Simulation summary

Crystal, Symmetry, Theory, Result
Ti₄RhCu, P4/mmm, r²SCAN, unit cell volume (Z = 1) 91.74 Å³
InAlTe₃, P2₁/c, r²SCAN, unit cell volume 700.0 Å³; number of atoms in the cell 20
TaNbSe₅, P1, r2SCAN+D3(BJ)-ATM, conventional cell volume (Z = 3) 555.4 Å³; volume per atom 26.45 Å³
ordered ZrTe₂Se₀.₅S₀.₅, Pm, r2SCAN+D3(BJ), unit cell volume (8 atoms) 216.5 Å³; volume per atom 27.06 Å³